Computed values

When Li4CoAlO6 in C2 is calculated with r2SCAN+U shifted to the HSE06 gap, the long-wavelength limit of the optical refractive index n<sub>∞</sub> is 2.49, the ε<sub>inf</sub> is 6.18, the n(589 nm) is 3.07, the optical anisotropy Δn in the long-wavelength limit is 0.210, the birefringence Δn at 589 nm is 0.455 and the direct-transition absorption onset at α = 1 × 10⁴ cm⁻¹ is 2.17 eV.